Calculated properties

* tetragonal barium lutetium oxide (Ba<sub>2</sub>Lu<sub>2</sub>O<sub>5</sub>) (P4/mmm): r²SCAN electron density of states mass 0.70 m_e, effective density of conduction states at 300 K 1.5e+19 per cm³, distance to the next conduction band 2.85 eV, hole mass 1.8 m_e, hole density of states mass 6.8 m_e, effective density of valence states at 300 K 4.4e+20 per cm³
* antiperovskite tetrairon nitride(111): r²SCAN work function 5.12 eV
* orthorhombic Cs<sub>2</sub>CdSiSe<sub>4</sub> (Pca2<sub>1</sub>), temperature: 300: r²SCAN+rVV10 mean lattice thermal conductivity with one isotope of each element at 300 K by the Boltzmann equation in r2SCAN 0.33 W/(m K), share of the heat-carrying phonons' scattering that is by four-phonon collisions at 300 K by the Boltzmann equation in r2SCAN 14.6 %, free path beyond which half of the heat is carried at 300 K by the Boltzmann equation in r2SCAN 14.8 nm
* tetragonal lead cadmium selenide (Pb<sub>6</sub>CdSe<sub>7</sub>) (I4/mmm): GW (G0W0@r²SCAN) calculated smallest direct gap 0.942 eV
* monoclinic aluminum tantalate (C2/m), point defect N<sub>O</sub>, site 4i at 0.36 0 0.3, in the growth that favours it most: r²SCAN with HSE06 band edges (remark: further charges may be stable) formation energy with Fermi level in mid gap 1.99 eV
* cubic intermetallic FeIrNiGa (F-43m): HSE12s net moment 1.50 μB/atom
* tetragonal intermetallic YScPt (P4/nmm): HSE06 lowest optical phonon at the zone centre (negative if imaginary) -71.50 cm⁻¹
* monoclinic cesium copper silver phosphide (Cs<sub>4</sub>CuAgP<sub>2</sub>) (C2/m): r²SCAN+rVV10 energy above hull 2 meV/atom, cohesive energy 2.62 eV/atom, density 4.84 g/cm³
* PdAu3H (P3m1): r²SCAN spin polarisation of the current, negative for the minority spin 0.00 %, lowest plasma frequency of any direction 7.10 eV, highest plasma frequency of any direction 8.28 eV, resistivity times mean free path 9.6 10⁻¹⁶ Ω m², resistivity times mean free path, along the best axis 8.7 10⁻¹⁶ Ω m², resistivity times mean free path, along the worst axis 12.2 10⁻¹⁶ Ω m²
* cubic intermetallic MgPdPtZn (F-43m): r²SCAN states at the Fermi level 0.34 per eV per atom
* IrTe<sub>2</sub>–GeS monolayer interface: r²SCAN+rVV10 unrelaxed work of separation 0.354 J/m², spacing 3.19 Å, work function of the contact 5.09 eV, change of vacuum level on adding the sheet -0.206 eV
* orthorhombic intermetallic ScRhCuAu (Pmmm): r²SCAN bulk modulus 161 GPa